Calculated properties

Crystal; Space group; System; Method; Remark; Result
Cu3AgP8 (copper silver phosphide); P21/c, monoclinic; -; r²SCAN; -; "G 49 GPa; elastic modulus (E) 125 GPa"
zinc-blende InP; F-43m; Cd on In's site next to Cd on In's site; HSE06; "the host may rearrange around Cd_In–Cd_In(+1); the host may rearrange around Cd_In–Cd_In(0)"; "metastable (+/0) defect level above the top of the valence band 0.07 eV; metastable (+/0) defect level below the bottom of the conduction band 1.29 eV"